Simulation summary

crystal, symmetry, method, L* (CIELAB colour), CIE a*, CIELAB b*, chroma C*
Pd2Zr4N, "Fd-3m, no. 227", r2SCAN meta-GGA, 72, 8, 3, 8
Ga2Co2La7, "Cmmm, no. 65", r2SCAN meta-GGA, 80, 1, 0.00, 1
ordered Hf0.25Zr0.75Si, "Pm, no. 6", r2SCAN meta-GGA, 75, 2, 5, 5
ordered In0.5Ga0.5, "Pmmm, no. 47", r2SCAN meta-GGA, 96, 0.00, 0.00, 0.00